compound, symmetry, theory, remark, energy gain upon hole self-trapping [eV]
ordered In2Se0.5S2.5, P3m1, r²SCAN+rVV10, no self-trapped carrier was found, 0.00
KP, P212121, r2SCAN, no self-trapped carrier was found, 0.00